hybrid DFT (HSE06) gives a random mixed crystal of Ag0.333Cu2.667AsS4 [No. 31] a computed bowing parameter b of the energy gap of 0.62 eV.
hybrid DFT (HSE06) predicts that a random mixed crystal of PbS0.371Te0.629 [No. 225] has a computed bowing parameter b of the energy gap of -0.14 eV.